First-principles data

Within r²SCAN, K6Hg5O8 (C2/m, #12) is found to have a unit cell volume of 812.8 Å³ and a number of atoms in the cell of 38.

In2CO (Fd-3m, #227) was studied in GGA-PBE, where its unit cell volume equals 892.7 Å³, its number of atoms in the cell equals 64 and its volume per atom equals 13.95 Å³.

Within LDA, W2CuAl (Pmmm, #47) is found to have a unit cell volume of 56.39 Å³ and a number of formula units Z of 1.

NaCaGdF6 (P3, #143) was studied in r²SCAN, where its unit cell volume (9 atoms) equals 111.6 Å³.

Cs2SbOF5 (I4mm, #107) was studied in MS-PBEl, where its unit cell volume equals 437.7 Å³ and its number of atoms in the cell equals 18.

VW12Pb (I4/mmm) was studied in r²SCAN, where its unit cell volume (Z = 4) equals 936.9 Å³.

Within HSE, Hf2PtNiGe2 (Cm, #8) is found to have a unit cell volume (12 atoms) of 212.8 Å³.

Within LDA, PdAu4Cu3Sn4 (C2/m, #12) is found to have a unit cell volume of 418.6 Å³, a number of atoms in the cell of 24 and a volume per atom of 17.44 Å³.

rocksalt zirconium mononitride (Fm-3m, #225) was studied in GGA-PBEsol, where its unit cell volume (Z = 4) equals 94.30 Å³.

Within PET-OMat-S (machine-learned potential), β-AgMgSb is found to have a unit cell volume of 137.0 Å³ and a number of formula units Z of 2.

Nb2MoCu (P4/mmm, #123) was studied in GGA-PBEsol, where its unit cell volume (Z = 1) equals 62.08 Å³.

Within GGA-PBEsol, SrCa3O4 (Pm-3m, #221) is found to have a unit cell volume of 116.3 Å³ and a number of formula units Z of 1.